DFT results

| compound | symmetry | method | remark | total magnetic moment [μB per formula unit] |
|---|---|---|---|---|
| CoCr₂Mo | Fm3̄m | AM05 | doubtful; another spin order may be lower | 2.97 |
| GdPt₂ | Fd3̄m | LDA | in its own antiferromagnetic order | 0.00 |
| CCuSr | P3̄m1 | r2SCAN | - | 0.00 |
| Mg2VO3 | Immm | TASK | - | 0.00 |
| Fe₂Rh₅Si | Pbam | r2SCAN | - | 9.8 |
| Ru2As | Pnma | r2SCAN | - | 0.00 |
| CrO₄U | P2₁/c | PBEsol+U | another spin order may be lower | 4.00 |
| Ni₂SiV | P6₃/mmc | r2SCAN | - | 0.00 |
| Ba₂K₂O₉Te₂ | P6₃/mmc | r2SCAN | - | 0.00 |
| cesium chloride | I4/mmm | PBE | - | 0.00 |
| caesium telluride | Pnma | r²SCAN+rVV10 | - | 0.00 |
| BiCa₂F | Cmcm | HSE06 | - | 0.00 |
| NiRu3Os2Ir2 | Cmmm | PBE | - | 0.00 |
| HfRu2Cd | P4/mmm | PBEsol+SOC | another spin order may be lower | 0.52 |
| H₂IrMg₂ | Cmcm | PBEsol | - | 0.00 |
| SrNb2CN2 | P-3m1 | PBE | - | 0.00 |